Simulation summary

[r2SCAN+U] pyroxmangite (manganese metasilicate) [No. 2]: r²SCAN+U fraction of the positive part of CTE(300 K) compensated by modes with γ_i < 0 = 0.00 %, average linear thermal expansion coefficient at 300 K from r2SCAN+U in the full quasi-harmonic approximation = 6.9 10⁻⁶/K